Computed values

At the DFT-r2SCAN level, N₃PV in Amm2 shows a plasma frequency of 1.43 eV, a rms Fermi velocity of 2.66 ×10⁵ m/s, a resistivity times mean free path of 65.8 ×10⁻¹⁶ Ω m², a lowest plasma frequency of 0.55 eV, a highest plasma frequency of 2.08 eV and a resistivity times mean free path along best axis of 33.2 ×10⁻¹⁶ Ω m².
According to DFT-r2SCAN, Mg3Pt2 in Immm has a plasma frequency of 6.20 eV, a rms Fermi velocity of 9.26 ×10⁵ m/s, a resistivity times mean free path of 12.5 ×10⁻¹⁶ Ω m², a lowest plasma frequency of 5.00 eV, a highest plasma frequency of 7.02 eV and a resistivity times mean free path along best axis of 10.0 ×10⁻¹⁶ Ω m².
According to DFT-r2SCAN, AuGaLaZn₂ in Imm2 has a plasma frequency of 5.12 eV, a rms Fermi velocity of 6.04 ×10⁵ m/s, a resistivity times mean free path of 12.6 ×10⁻¹⁶ Ω m², a lowest plasma frequency of 5.07 eV, a highest plasma frequency of 5.15 eV and a resistivity times mean free path along best axis of 12.2 ×10⁻¹⁶ Ω m².
According to DFT-r2SCAN, Hf₂InNZr in P4/mmm has a plasma frequency of 2.12 eV, a rms Fermi velocity of 2.74 ×10⁵ m/s, a resistivity times mean free path of 36.3 ×10⁻¹⁶ Ω m², a lowest plasma frequency of 2.06 eV, a highest plasma frequency of 2.23 eV and a resistivity times mean free path along best axis of 33.3 ×10⁻¹⁶ Ω m².
At the DFT-r2SCAN level, In7Sn3Bi2 in P2/m shows a plasma frequency of 6.78 eV, a rms Fermi velocity of 10.3 ×10⁵ m/s, a resistivity times mean free path of 11.9 ×10⁻¹⁶ Ω m², a lowest plasma frequency of 6.65 eV, a highest plasma frequency of 6.95 eV and a resistivity times mean free path along best axis of 11.4 ×10⁻¹⁶ Ω m².
According to DFT-r2SCAN, In₁₂NiSc₄ in Im3̄m has a plasma frequency of 2.98 eV, a rms Fermi velocity of 4.57 ×10⁵ m/s and a resistivity times mean free path of 28.7 ×10⁻¹⁶ Ω m².
At the DFT-r2SCAN level, NOTi₄ in I4₁md shows a plasma frequency of 3.69 eV, a rms Fermi velocity of 3.83 ×10⁵ m/s, a resistivity times mean free path of 14.2 ×10⁻¹⁶ Ω m², a lowest plasma frequency of 2.90 eV, a highest plasma frequency of 4.90 eV and a resistivity times mean free path along best axis of 8.13 ×10⁻¹⁶ Ω m².
According to DFT-r2SCAN, MgNi6Ge6 in P6/mmm has a plasma frequency of 3.92 eV, a rms Fermi velocity of 3.61 ×10⁵ m/s, a resistivity times mean free path of 13.2 ×10⁻¹⁶ Ω m², a lowest plasma frequency of 3.08 eV, a highest plasma frequency of 5.21 eV and a resistivity times mean free path along best axis of 7.89 ×10⁻¹⁶ Ω m².
According to DFT-r2SCAN, CoGe₂Tb₂ in C2/m has a plasma frequency of 1.86 eV, a rms Fermi velocity of 2.36 ×10⁵ m/s, a resistivity times mean free path of 36.2 ×10⁻¹⁶ Ω m², a lowest plasma frequency of 1.70 eV, a highest plasma frequency of 2.09 eV and a resistivity times mean free path along best axis of 28.3 ×10⁻¹⁶ Ω m².
At the DFT-r2SCAN level, AuHf₂NZr in P4/mmm shows a plasma frequency of 3.94 eV, a rms Fermi velocity of 4.51 ×10⁵ m/s, a resistivity times mean free path of 14.6 ×10⁻¹⁶ Ω m², a lowest plasma frequency of 3.81 eV, a highest plasma frequency of 4.18 eV and a resistivity times mean free path along best axis of 13.5 ×10⁻¹⁶ Ω m².
At the DFT-r2SCAN level, InNb₂Ta in P4/mmm shows a plasma frequency of 3.76 eV, a rms Fermi velocity of 4.52 ×10⁵ m/s, a resistivity times mean free path of 16.9 ×10⁻¹⁶ Ω m², a lowest plasma frequency of 2.76 eV, a highest plasma frequency of 4.17 eV and a resistivity times mean free path along best axis of 14.3 ×10⁻¹⁶ Ω m².
At the DFT-r2SCAN level, Au₂Ba₃Sn₄ in C2/m shows a plasma frequency of 2.18 eV, a rms Fermi velocity of 3.39 ×10⁵ m/s, a resistivity times mean free path of 38.6 ×10⁻¹⁶ Ω m², a lowest plasma frequency of 1.25 eV, a highest plasma frequency of 2.85 eV and a resistivity times mean free path along best axis of 24.0 ×10⁻¹⁶ Ω m².
At the r2SCAN+U level, Ag₃CuO₆Rh₂ in C2/m shows a plasma frequency of 1.09 eV, a rms Fermi velocity of 1.78 ×10⁵ m/s, a resistivity times mean free path of 77.1 ×10⁻¹⁶ Ω m², a lowest plasma frequency of 0.86 eV, a highest plasma frequency of 1.20 eV and a resistivity times mean free path along best axis of 63.4 ×10⁻¹⁶ Ω m².
At the DFT-r2SCAN level, Pd₈Sb₂Sc in C2/m shows a plasma frequency of 3.18 eV, a rms Fermi velocity of 4.28 ×10⁵ m/s, a resistivity times mean free path of 22.3 ×10⁻¹⁶ Ω m², a lowest plasma frequency of 2.66 eV, a highest plasma frequency of 3.48 eV and a resistivity times mean free path along best axis of 18.6 ×10⁻¹⁶ Ω m².
At the DFT-r2SCAN level, Al₆Ga₂Ni in Immm shows a plasma frequency of 5.04 eV, a rms Fermi velocity of 8.26 ×10⁵ m/s, a resistivity times mean free path of 16.9 ×10⁻¹⁶ Ω m², a lowest plasma frequency of 4.79 eV, a highest plasma frequency of 5.34 eV and a resistivity times mean free path along best axis of 15.6 ×10⁻¹⁶ Ω m².
According to DFT-r2SCAN, Ag₂AuSb in I4/mmm has a plasma frequency of 7.16 eV, a rms Fermi velocity of 10.9 ×10⁵ m/s, a resistivity times mean free path of 10.8 ×10⁻¹⁶ Ω m², a lowest plasma frequency of 6.70 eV, a highest plasma frequency of 7.39 eV and a resistivity times mean free path along best axis of 10.3 ×10⁻¹⁶ Ω m².
At the DFT-r2SCAN level, AgAuGaMn in P4̄m2 shows a plasma frequency of 4.73 eV, a rms Fermi velocity of 7.76 ×10⁵ m/s, a resistivity times mean free path of 18.0 ×10⁻¹⁶ Ω m², a lowest plasma frequency of 2.40 eV, a highest plasma frequency of 5.54 eV and a resistivity times mean free path along best axis of 13.5 ×10⁻¹⁶ Ω m².
According to DFT-r2SCAN, MgPtZn2 in Fm-3m has a plasma frequency of 8.32 eV, a rms Fermi velocity of 12.1 ×10⁵ m/s and a resistivity times mean free path of 8.69 ×10⁻¹⁶ Ω m².
At the DFT-r2SCAN level, Ir₈Y₃Zn in R3m shows a plasma frequency of 2.69 eV, a rms Fermi velocity of 2.33 ×10⁵ m/s, a resistivity times mean free path of 17.7 ×10⁻¹⁶ Ω m², a lowest plasma frequency of 2.61 eV, a highest plasma frequency of 2.73 eV and a resistivity times mean free path along best axis of 17.0 ×10⁻¹⁶ Ω m².
At the DFT-r2SCAN level, CoNi₃Rh₂ in C2/m shows a plasma frequency of 5.11 eV, a rms Fermi velocity of 3.42 ×10⁵ m/s, a resistivity times mean free path of 7.98 ×10⁻¹⁶ Ω m², a lowest plasma frequency of 4.31 eV, a highest plasma frequency of 6.17 eV and a resistivity times mean free path along best axis of 5.59 ×10⁻¹⁶ Ω m².
According to DFT-r2SCAN, Ti5MoZn2 in I4/mmm has a plasma frequency of 3.30 eV, a rms Fermi velocity of 2.80 ×10⁵ m/s, a resistivity times mean free path of 13.5 ×10⁻¹⁶ Ω m², a lowest plasma frequency of 2.31 eV, a highest plasma frequency of 3.70 eV and a resistivity times mean free path along best axis of 11.0 ×10⁻¹⁶ Ω m².
According to r2SCAN+U, Ba₂FeO₆Re in I4/mmm has a plasma frequency of 1.69 eV, a rms Fermi velocity of 2.22 ×10⁵ m/s, a resistivity times mean free path of 41.9 ×10⁻¹⁶ Ω m², a lowest plasma frequency of 1.51 eV, a highest plasma frequency of 2.02 eV and a resistivity times mean free path along best axis of 29.6 ×10⁻¹⁶ Ω m².
At the DFT-r2SCAN level, AuHf₂Mn in P4/mmm shows a plasma frequency of 4.02 eV, a rms Fermi velocity of 4.44 ×10⁵ m/s, a resistivity times mean free path of 14.5 ×10⁻¹⁶ Ω m², a lowest plasma frequency of 1.70 eV, a highest plasma frequency of 4.78 eV and a resistivity times mean free path along best axis of 10.5 ×10⁻¹⁶ Ω m².
At the DFT-r2SCAN level, NiRhZr₂ in Amm2 shows a plasma frequency of 4.05 eV, a rms Fermi velocity of 3.77 ×10⁵ m/s, a resistivity times mean free path of 12.2 ×10⁻¹⁶ Ω m², a lowest plasma frequency of 3.55 eV, a highest plasma frequency of 4.31 eV and a resistivity times mean free path along best axis of 10.9 ×10⁻¹⁶ Ω m².